1. monoclinic InAu₄Pd (space group C2/m): r2SCAN colour CIELAB (L*) 81, colour CIELAB (a*) 5, colour CIELAB (b*) 5, colour CIELAB (C*) 7
2. orthorhombic IrWP (space group Pnma): r2SCAN colour CIELAB (L*) 79, colour CIELAB (a*) 1, colour CIELAB (b*) 1, colour CIELAB (C*) 1
3. Au3ZrTe4 (space group P-43m): r²SCAN+rVV10 colour CIELAB (L*) 68, colour CIELAB (a*) -4, colour CIELAB (b*) 3, colour CIELAB (C*) 5
4. hexagonal Mn₃Zr₃Ge₂Si (space group P6̄2m): r2SCAN colour CIELAB (L*) 77, colour CIELAB (a*) -2, colour CIELAB (b*) 8, colour CIELAB (C*) 8
5. orthorhombic In₆MgSr (space group Amm2): r2SCAN colour CIELAB (L*) 89, colour CIELAB (a*) 1, colour CIELAB (b*) 1, colour CIELAB (C*) 1
6. tetragonal ZrHfSc₂O (space group P4/mmm): r2SCAN colour CIELAB (L*) 79, colour CIELAB (a*) 0.00, colour CIELAB (b*) 4, colour CIELAB (C*) 4
7. Y4Rh2Ir (space group R-3m): r2SCAN colour CIELAB (L*) 77, colour CIELAB (a*) 4, colour CIELAB (b*) 12, colour CIELAB (C*) 12
8. cubic PtAsSe (space group P2₁3): r2SCAN colour CIELAB (L*) 71, colour CIELAB (a*) -4, colour CIELAB (b*) -4, colour CIELAB (C*) 6